First-principles data

Compound  Space group  Theory  Result
FeTaF₆  No. 225  DFT-PBEsol  volume of the unit cell 517.6 Å³; number of atoms in the cell 32
USeO₅  No. 11  r2SCAN+D3(BJ)  volume of the unit cell (Z = 2) 210.8 Å³; volume per atom 15.06 Å³
Co₇Ga  No. 187  DFT-r2SCAN  volume of the unit cell (Z = 1) 88.24 Å³
Pb₃CdSTe₃  No. 38  PET-OMAD-S (machine-learned potential)  volume of the unit cell (16 atoms) 505.8 Å³; volume per atom 31.61 Å³
Mg₂AgGaTe₃Se  No. 9  PET-OMat-S (machine-learned potential)  volume of the unit cell 1004 Å³; number of atoms in the cell 32; volume per atom 31.38 Å³
InNbF₆  No. 225  DFT-r2SCAN  volume of the unit cell 808.2 Å³; number of formula units Z 4
LiInMo3O8  P3m1  DFT-r2SCAN  volume of the unit cell 143.1 Å³; number of atoms in the cell 13
TmInF₆  No. 174  DFT-r2SCAN  volume of the unit cell (8 atoms) 97.44 Å³
Zr₄C₃N  No. 166  vdW-DF2  volume of the unit cell (hexagonal axes, 24 atoms) 328.1 Å³; volume per atom 13.67 Å³
KHgCl₃  No. 221  DFT (LDA)  volume of the unit cell (5 atoms) 137.5 Å³
Ni₃Cu₇  No. 12  EAM (force field)  volume of the unit cell 234.4 Å³; number of atoms in the cell 20
BaNa₂GeSSe₃  No. 35  DFT-r2SCAN  volume of the unit cell (Z = 4) 858.9 Å³
Ga4AlSb5  R3m  r2SCAN+rVV10  volume of the unit cell (hexagonal axes, 30 atoms) 858.0 Å³
NiLiAs  No. 216  DFT-PBEsol  volume of the unit cell (12 atoms) 165.6 Å³
Cs₂AgCuBr₆  No. 139  vdW-DF-cx  volume of the unit cell (20 atoms) 597.6 Å³; volume per atom 29.88 Å³
Zr6CN5  C2/m  PET-OMAD-S (machine-learned potential)  volume of the unit cell (Z = 2) 286.6 Å³; volume per atom 11.94 Å³
Ga2AlAs3  Cm  PET-OMAD-S (machine-learned potential)  volume of the unit cell 547.1 Å³; number of atoms in the cell 24
FeO  No. 40  r2SCAN+U  volume of the unit cell 80.80 Å³; number of formula units Z 4
cubic BP  -  DFT-PBEsol  volume of the unit cell (8 atoms) 92.38 Å³; volume per atom 11.55 Å³
Na₃TlFe₂O₆  No. 12  r2SCAN+U  volume of the unit cell (Z = 2) 277.9 Å³
chalcopyrite CdSnSb₂  -  GAM  volume of the unit cell (16 atoms) 612.5 Å³; volume per atom 38.28 Å³
Ru₂RhAgAl₄  No. 166  DFT (LDA)  volume of the unit cell (hexagonal axes) 320.9 Å³; number of formula units Z 3; volume per atom 13.37 Å³
LaAg₄Zn₄In₄  No. 140  DFT-r2SCAN  volume of the unit cell 1045 Å³; number of atoms in the cell 52
Y2Sc2SeS3  Pm  MACE-MPA-0 (machine-learned potential)  volume of the unit cell 165.5 Å³; number of formula units Z 1